AlGaGdLuO₆ (P1̄) by HSE => unit cell volume 211.4 Å³, number of atoms in the cell 20, volume per atom 10.57 Å³
B₆GdScTa₂ (Pmc2₁) by r²SCAN => unit-cell volume 228.0 Å³, number of formula units Z 2, volume per atom 11.40 Å³
RhPb (P6/mmm) by LDA => unit cell volume 120.3 Å³, number of formula units Z 3, volume per atom 20.05 Å³
wurtzite indium arsenide by r²SCAN => unit cell volume (4 atoms) 113.7 Å³
IRhSe (P2₁/m) by rev-vdW-DF2 => cell volume (6 atoms) 153.0 Å³
CsCu₄Se₃ (P4/mmm) by r²SCAN => unit cell volume 168.9 Å³, number of formula units Z 1
Au₂Pt₃Rh₃Zn₄ (I4/mmm) by SevenNet-0 (machine-learned potential) => volume of the conventional unit cell 363.1 Å³, number of formula units Z 2
AgHfTi (I4mm) by MACE-MPA-0 (machine-learned potential) => unit cell volume (6 atoms) 113.7 Å³, volume per atom 18.96 Å³
Ba₃HfO₉Ti₂ (Pmm2) by GGA-PBE => unit-cell volume 207.3 Å³, number of atoms in the cell 15, volume per atom 13.82 Å³
LaGe (Pnma) by r²SCAN => unit cell volume 216.0 Å³, number of formula units Z 4
Se₃Sn₃Te (P2₁/m) by MACE-MPA-0 (machine-learned potential) => volume of the conventional unit cell 428.3 Å³, number of atoms in the cell 14
roquesite (copper indium sulfide) by WC => unit-cell volume 338.8 Å³, number of atoms in the cell 16
Bi₂Cs₂Rb₂Zn (R3̄m) by GGA-PBEsol => volume of the unit cell (hexagonal axes, 21 atoms) 1071 Å³, volume per atom 51.01 Å³
wurtzite HgS (P63mc) by SCAN => cell volume V 103.4 Å³, number of atoms in the cell 4, volume per atom 25.84 Å³
Cr₂FeTe₆Ti (P3̄1m) by r²SCAN => unit-cell volume 251.0 Å³, number of atoms in the cell 10
CSn₅ (P6̄m2) by HISS => unit cell volume (Z = 2) 333.1 Å³
Hf₂Se₂TaTe₆Zr (P1) by r2SCAN+D3(BJ) => unit-cell volume 342.3 Å³, number of atoms in the cell 12
I₄InLiNa₂ (Cmcm) by r2SCAN+rVV10 => unit cell volume 1095 Å³, number of formula units Z 4
MoPb₂Ti₂ (P4/mmm) by r²SCAN => unit-cell volume 107.1 Å³, number of atoms in the cell 5
AlBNSb (Cm) by vdW-DF-cx => unit-cell volume (Z = 4) 253.7 Å³
CrNi (P4/mmm) by HISS => cell volume V 20.96 Å³, number of formula units Z 1, volume per atom 10.48 Å³
GeHf₂O₈Si (I4̄) by r²SCAN => unit cell volume 240.0 Å³, number of formula units Z 2
ZnTe (P63/mmc) by PET-MAD-S 1.6 (machine-learned potential) => unit cell volume 117.8 Å³, number of formula units Z 2, volume per atom 29.45 Å³
GeNiPd (P3m1) by PET-OMat-S (machine-learned potential) => unit cell volume 84.42 Å³, number of atoms in the cell 6